Simulation summary

r²SCAN + SOC predicts that holes in CdSO4 (Cmcm) has a max. power factor/τ (Seebeck magnitude ≥ 100 μV/K, T = 300 K) of 11 ×10¹⁰ W/(m K² s).
HSE06 + SOC predicts that mobile electrons in Ag2BaSiTe3S (#8) has a maximum PF/τ at 300 K of 5.1 ×10¹⁰ W/(m K² s), a maximum PF/τ at 600 K of 16 ×10¹⁰ W/(m K² s) and a maximum PF/τ at 900 K of 28 ×10¹⁰ W/(m K² s).
HSE06 + SOC predicts that holes in the valence band of BiAlCdTe (#160) has a max. power factor/τ (Seebeck magnitude ≥ 100 μV/K, T = 300 K) of 2.1 ×10¹⁰ W/(m K² s) and a max. power factor/τ (Seebeck magnitude ≥ 100 μV/K, T = 600 K) of 8.6 ×10¹⁰ W/(m K² s).
r²SCAN + SOC predicts that holes in the valence band of Te2SeO7 (#31) has a maximum PF/τ at 300 K of 5.8 ×10¹⁰ W/(m K² s), a maximum PF/τ at 600 K of 12 ×10¹⁰ W/(m K² s) and a maximum PF/τ at 900 K of 16 ×10¹⁰ W/(m K² s).